When orthorhombic Mn2Co3Ga (space group Immm, orthorhombic) is calculated with r2SCAN, the unit-cell volume (Z = 4) is 274.8 Å³.

When Zn2SeTe (space group P-4m2) is calculated with PBE+D4, the unit-cell volume is 102.9 Å³ and the number of formula units Z is 1.

When monoclinic Sn4Si3Ge5 (space group Cm, monoclinic) is calculated with PBEsol, the unit-cell volume is 617.3 Å³, the number of formula units Z is 2 and the volume per atom is 25.72 Å³.

When Hf2TcIr (space group Fm-3m) is calculated with r2SCAN, the unit-cell volume (Z = 4) is 274.4 Å³.

When tetragonal ordered Al0.5In0.5N (space group P4/mmm, tetragonal) is calculated with PBE, the unit-cell volume (4 atoms) is 44.11 Å³ and the volume per atom is 11.03 Å³.

We ran r2SCAN+U on tetragonal Ba2YFe3O8 (space group P4/mmm, tetragonal) and found that its unit-cell volume is 182.3 Å³ and its number of atoms in the cell is 14.

When cubic Laves phase ZrNi2 is calculated with r2SCAN, the unit-cell volume (24 atoms) is 330.5 Å³.

We ran PBEsol on antifluorite K2Se (space group Fm-3m) and found that its unit-cell volume (12 atoms) is 436.4 Å³.

When rhombohedral Sc4RuCu2Ga (space group R-3m, rhombohedral) is calculated with PBEsol, the unit-cell volume (hexagonal axes, Z = 3) is 403.2 Å³.

We ran PET-OMAD-S (machine-learned potential) on tetragonal MoCSi (space group I4mm, tetragonal) and found that its unit-cell volume is 69.88 Å³ and its number of atoms in the cell is 6.

When Ca2ZnSi (space group Fm-3m) is calculated with PET-OMat-S (machine-learned potential), the unit-cell volume (Z = 4) is 382.2 Å³.

We ran r2SCAN on rock-salt PbTe (space group Fm-3m) and found that its unit-cell volume is 277.5 Å³, its number of formula units Z is 4 and its volume per atom is 34.68 Å³.

We ran r2SCAN+rVV10 on cubic BaSn2S5 (space group Fd-3m, cubic) and found that its unit-cell volume (128 atoms) is 3721 Å³ and its volume per atom is 29.07 Å³.

When triclinic C12H21ClO3Sn2 (space group P-1, triclinic) is calculated with r2SCAN+rVV10, the unit-cell volume is 787.0 Å³ and the number of formula units Z is 2.

We ran r2SCAN on hexagonal MoZrN2 (space group P-6m2, hexagonal) and found that its unit-cell volume (4 atoms) is 43.80 Å³.

We ran r2SCAN+rVV10 on triclinic RbCdGeAs2 (space group P-1, triclinic) and found that its unit-cell volume (Z = 4) is 545.2 Å³.

When rhombohedral PdSb6 (space group R-3, rhombohedral) is calculated with r2SCAN, the unit-cell volume (hexagonal axes, 21 atoms) is 558.0 Å³ and the volume per atom is 26.57 Å³.

We ran PBEsol on hexagonal lithium zinc antimonide and found that its unit-cell volume (6 atoms) is 118.0 Å³.

When orthorhombic Ca3Ag2Sn3 (space group Cmcm, orthorhombic) is calculated with r2SCAN, the unit-cell volume is 837.4 Å³ and the number of atoms in the cell is 32.

We ran EAM (force field) on Fe6CoPd (space group Amm2) and found that its unit-cell volume is 191.0 Å³ and its number of atoms in the cell is 16.

We ran PBEsol on antiperovskite Ni3InN and found that its unit-cell volume (Z = 1) is 55.70 Å³.

We ran PBE on monoclinic PdNiSi2 (space group P2_1/m, monoclinic) and found that its unit-cell volume is 109.7 Å³, its number of atoms in the cell is 8 and its volume per atom is 13.71 Å³.

When monoclinic HfCo3Si4 (space group Pm, monoclinic) is calculated with PBEsol, the unit-cell volume is 105.8 Å³ and the number of atoms in the cell is 8.

We ran HSE06 on trigonal In3PSb2 (space group P3m1, trigonal) and found that its unit-cell volume (Z = 1) is 190.9 Å³.